Calculated properties

NaMn3I8 (R-3m, rhombohedral) | r2SCAN+U+rVV10 | (ρλ)_max (worst transport axis): 79.1 ×10⁻¹⁶ Ω m² | transport spin polarisation: 100 %
Ba3ZnB5O10(PO4) (Pmn2_1, orthorhombic) | r2SCAN | minimum boron–oxygen bond distance d_min: 1.34 Å | minimum phosphorus–oxygen bond distance d_min: 1.54 Å | minimum zinc–oxygen bond distance d_min: 1.94 Å | minimum barium–oxygen bond distance d_min: 2.58 Å
SnSi2CGe2 (Imm2, orthorhombic) | PBEsol | density of states N(E) averaged over approximately EF ± 0.2 eV: 0.239 states/eV per atom
Ti3GeC2 (P63/mmc) | rev-vdW-DF2 | net magnetic moment μ: 0.00 μB per atom
Sr8Ga7 (P2_13, cubic) | r2SCAN | number of electrons outside the atoms per formula unit: 0.09
ordered In0.125Ga0.875N (Cm, monoclinic) | r2SCAN | K0: 187 GPa
Mg2PdAu6 (C2/m), (010) surface, 5.9 Å film | HSE06 | electron work function: 4.47 eV
Tl2TeCl6 (Fm-3m, cubic), conduction-band electrons | HSE06 + SOC | peak τ-scaled power factor σS²/τ at 300 K: 14 ×10¹⁰ W/(m K² s) | peak τ-scaled power factor σS²/τ at 600 K: 30 ×10¹⁰ W/(m K² s) | peak τ-scaled power factor σS²/τ at 900 K: 36 ×10¹⁰ W/(m K² s)
Zn(NH3)CO3 (Pna2_1, orthorhombic), free holes | r2SCAN + SOC | peak τ-scaled power factor σS²/τ at 300 K: 9.8 ×10¹⁰ W/(m K² s) | peak τ-scaled power factor σS²/τ at 600 K: 17 ×10¹⁰ W/(m K² s) | peak τ-scaled power factor σS²/τ at 900 K: 18 ×10¹⁰ W/(m K² s)
Ba3W2O9 (R-3c, rhombohedral) | r2SCAN | per-atom electron population of the occupied Ba(5p) states: 5.9 | barium 5p band centre (filled states only, valence band top at zero): -10.60 eV | per-atom electron population of the occupied W(5d) states: 3.1 | tungsten 5d band centre (filled states only, valence band top at zero): -4.04 eV | per-atom electron population of the occupied O(2p) states: 5.0 | oxygen 2p band centre (filled states only, valence band top at zero): -2.14 eV
Al3AsSb2 (Imm2, orthorhombic), pressure: 6 GPa | PBEsol | calculated bandgap energy: 0.77 eV
Yb/ZnTe(001) contact | r2SCAN with HSE06 band edges (remark: this method failed a lab check: a barrier's change between two contacts on one III–V crystal; this method failed a lab check: a barrier's change between two nitrides or other such compounds on Si or Ge) | n-type SBH: 0.12 eV | p-type SBH: 1.84 eV